Computed values

Compound & Symmetry & Method & Hole mass (at 4° from b) [m_e] & Hole mass (at 10° from the normal to the bc plane) [m_e] & Hole mass (at 4° from the normal to the ab plane) [m_e] \\
\hline
La3AuS6 & P-1 & r²SCAN+rVV10 & 0.43 & 6.0 & 8.6 \\